DFT results

Calculations on tetragonal TiAl(101) on cubic CuAu$_{3}$(111) with r2SCAN+rVV10 yield a work of separation W$_{sep}$ of 3.50 J m-2, a shortest interatomic distance across the interface of 2.68 Å and an interfacial contact potential of -0.748 eV.

Calculations on NiAl(110) on YB2(10−11) (aluminium diboride structure) with r2SCAN+rVV10 yield a work of separation W$_{sep}$ of 2.62 J m-2, a work of adhesion (capped at twice the metal surface energy) of 2.62 J m-2, a Young contact angle θ$_{Y}$ of 72 deg and a vertical distance across the interface of 1.81 Å.

With r2SCAN+rVV10, we obtain for Pm-3n Mo3Ga(111) on P63/mmc CrSb(0001) a work of separation W$_{sep}$ of 4.07 J m-2, a shortest interatomic distance across the interface of 2.58 Å and an interfacial contact potential of 0.847 eV.

With r2SCAN+rVV10, we obtain for tetragonal Cu$_{2}$S(100) on rhombohedral RbLaO$_{2}$(10$\bar{1}$4) a work of separation W$_{sep}$ of 0.728 J m-2, a shortest interatomic distance across the interface of 1.81 Å and a dipole-induced potential shift at the interface of 2.01 eV.

With r2SCAN+rVV10, we obtain for orthorhombic BaGeO$_{3}$(001) on rhombohedral IrF$_{3}$(11$\bar{2}$0) a work of separation W$_{sep}$ of 1.63 J m-2, a shortest interatomic distance across the interface of 2.06 Å and a dipole-induced potential shift at the interface of -4.77 eV.

With r2SCAN+rVV10, we obtain for P-6m2 MoC(11-20) on Fm-3m NiSi2(111) a work of separation W$_{sep}$ of 3.09 J m-2, a shortest interatomic distance across the interface of 1.83 Å and an interfacial contact potential of -0.384 eV.

Calculations on hexagonal TaSi$_{2}$(10$\bar{1}$0) on cubic ScAl$_{3}$(110) with r2SCAN+rVV10 yield a work of separation W$_{sep}$ of 2.99 J m-2, a shortest interatomic distance across the interface of 2.44 Å and an interfacial contact potential of 0.20 eV.

With r2SCAN+rVV10, we obtain for Fd-3m MgIn2S4(100) on R-3m RbNdSe2(0001) a work of separation W$_{sep}$ of 0.537 J m-2, a shortest interatomic distance across the interface of 2.53 Å and a dipole-induced potential shift at the interface of 3.44 eV.